Computed values

rVV10 run on RuF₂I₂ [Cmmm, #65] (remark: not the ground state) finished: magnetic moment per formula unit = 0.99 μB
r²SCAN+rVV10 run on HgCdTe₂ [I4̄2m, #121] finished: magnetic moment per formula unit = 0.00 μB
DFT (r2SCAN) run on CuAl2-type Cr₂B finished: magnetic moment per formula unit = 0.00 μB
DFT (r2SCAN) run on orthorhombic BaBr₂ [Pnma, #62] finished: magnetic moment per formula unit = 0.00 μB
DFT (r2SCAN) run on ScMnSi [P4/nmm, #129] (remark: other calculations of this phase find no net moment) finished: magnetic moment per formula unit = 2.35 μB
DFT (PBEsol) run on Sr₃Fe₂SnSe₉ [P3̄m1, #164] (remark: another spin order may be lower) finished: magnetic moment per formula unit = 5.08 μB
DFT (PBE) run on Li₆Sb [Immm, #71] finished: magnetic moment per formula unit = 0.00 μB
r²SCAN+rVV10 run on CoAs2O6 [P-31m] (remark: not the ground state) finished: magnetic moment per formula unit = 3.00 μB
DFT (r2SCAN) run on MnAl2Si [P42nm] finished: magnetic moment per formula unit = 0.00 μB
r²SCAN+rVV10 run on ZnGa₂SnAs₂P₂ [C2, #5] finished: magnetic moment per formula unit = 0.00 μB
hybrid DFT (HSE06) run on Heusler ScCo₂Sn (remark: other calculations of this phase find no net moment) finished: magnetic moment per formula unit = 3.02 μB
r²SCAN0 run on Ca₈Pt₇CF₄₈ [R3̄, #148] finished: magnetic moment per formula unit = 0.00 μB
DFT (r2SCAN) run on Zr₃₀Sn₁₈Si₅Sb [R3̄m, #166] finished: magnetic moment per formula unit = 0.00 μB
r²SCAN+rVV10 run on Hf₂Te [C2/m, #12] finished: magnetic moment per formula unit = 0.00 μB
PBEsol+SOC run on Ba₂GdTaO₆ [Fm3̄m, #225] finished: magnetic moment per formula unit = 6.95 μB
r²SCAN+rVV10 run on RbFe₂Te₃ [Cmcm, #63] finished: magnetic moment per formula unit = 0.00 μB